Simulation summary

When intermetallic NiGa₅ (I4/mcm, #140) is calculated with DFT (r2SCAN), the elongation of the equilibrium crystal habit is 1.1, the Wulff shape flatness is 1, the mean specific surface energy of the Wulff polyhedron is 0.83 J m-2, the 5 nm particle formation energy is -0.051 eV atom⁻¹ and the particle sphericity from the Wulff construction is 0.96.
We ran DFT (r2SCAN) on the tantalum nickel antimonide TaNi₉Sb₂ (P4/mmm, #123) and found that its elongation of the equilibrium crystal habit is 1, its Wulff shape flatness is 1.22, its mean specific surface energy of the Wulff polyhedron is 1.61 J m-2 and its 5 nm particle formation energy is -0.003 eV atom⁻¹.
When CdPuO4 (Cmmm) is calculated with DFT (r2SCAN), the elongation of the equilibrium crystal habit is 1.25, the Wulff shape flatness is 1.24, the dominant facet family's share of the equilibrium crystal shape (ECS) area is 30 %, the mean specific surface energy of the Wulff polyhedron is 0.689 J m-2, the 5 nm particle formation energy is -2.136 eV atom⁻¹ and the particle sphericity from the Wulff construction is 0.89.
When the rubidium cerium telluride RbCeTe₂ (R3̄m, #166) is calculated with r²SCAN+rVV10, the elongation of the equilibrium crystal habit is 1, the Wulff shape flatness is 1.01, the mean specific surface energy of the Wulff polyhedron is 0.391 J m-2 and the 5 nm particle formation energy is -1.526 eV atom⁻¹.
When GaGeO₂ (R3̄m, #166) is calculated with DFT (r2SCAN), the elongation of the equilibrium crystal habit is 1, the Wulff shape flatness is 1.4, the dominant facet family's share of the equilibrium crystal shape (ECS) area is 47 %, the mean specific surface energy of the Wulff polyhedron is 0.661 J m-2, the 5 nm particle formation energy is -1.396 eV atom⁻¹ and the particle sphericity from the Wulff construction is 0.88.
We ran DFT (r2SCAN) on intermetallic YHf₃Ir₂ (Pmc2₁, #26) and found that its elongation of the equilibrium crystal habit is 1.04, its Wulff shape flatness is 1.14, its dominant facet family's share of the equilibrium crystal shape (ECS) area is 19 %, its mean specific surface energy of the Wulff polyhedron is 1.774 J m-2, its 5 nm particle formation energy is -0.519 eV atom⁻¹ and its particle sphericity from the Wulff construction is 0.96.
We ran DFT (r2SCAN) on Ba₂LiNaB₁₂Se₂ (C2/m, #12) and found that its elongation of the equilibrium crystal habit is 1.04, its Wulff shape flatness is 3.86, its dominant facet family's share of the equilibrium crystal shape (ECS) area is 63 %, its mean specific surface energy of the Wulff polyhedron is 0.74 J m-2, its 5 nm particle formation energy is -0.541 eV atom⁻¹ and its particle sphericity from the Wulff construction is 0.69.